Calculated properties

We ran HSE06+D3 on AlB2-type VB2 (P6/mmm) and found that its unit cell volume (Z = 1) is 22.05 Å³ and its volume per atom is 7.350 Å³.
When GaBNSb (Cmm2) is calculated with rVV10, the unit cell volume is 150.4 Å³ and the number of formula units Z is 2.
When Nb$_{16}$N$_{17}$ (Pmm2) is calculated with r2SCAN meta-GGA, the volume of the conventional unit cell (33 atoms) is 355.4 Å³ and the volume per atom is 10.77 Å³.
When W3PtS5Se3 (P3m1) is calculated with GFN1-xTB (tight binding), the cell volume V (12 atoms) is 207.9 Å³.
When monoclinic WVRbO₆ (Cc) is calculated with r2SCAN meta-GGA, the unit cell volume is 522.4 Å³ and the number of atoms in the cell is 36.
We ran PBEsol+D3(BJ) on RbLaF$_{4}$ (R-3m) and found that its unit-cell volume (hexagonal axes, 18 atoms) is 328.2 Å³ and its volume per atom is 18.23 Å³.
When Mg3Zn2CdS3Se3 (P31m) is calculated with DFT (PBEsol), the unit-cell volume (Z = 1) is 280.6 Å³ and the volume per atom is 23.39 Å³.
We ran HSE06 hybrid DFT on CuV$_{2}$O$_{6}$ (P-1) and found that its volume of the conventional unit cell (Z = 1) is 118.3 Å³.